Simulation summary

When LaBi7S12 (P21/m, monoclinic) is calculated with r2SCAN+rVV10, the mean specific surface energy of the Wulff polyhedron is 0.46 J m-2, the relative area of the most exposed facet family in the Wulff construction is 34 %, the flatness of the Wulff polyhedron is 1.48, the elongation of the crystal's equilibrium form is 1.18, the equilibrium morphology sphericity is 0.88 and the energy of formation for a particle 5 nanometres in size is -0.608 eV per atom.

When rutile (titania) is calculated with r2SCAN+rVV10, the mean specific surface energy of the Wulff polyhedron is 1.226 J m-2, the relative area of the most exposed facet family in the Wulff construction is 43 %, the flatness of the Wulff polyhedron is 1, the elongation of the crystal's equilibrium form is 1.46, the equilibrium morphology sphericity is 0.92 and the energy of formation for a particle 5 nanometres in size is -3.268 eV per atom. In experiments on it, the mean surface energy is 2.2 J/m² (rutile, anhydrous surface).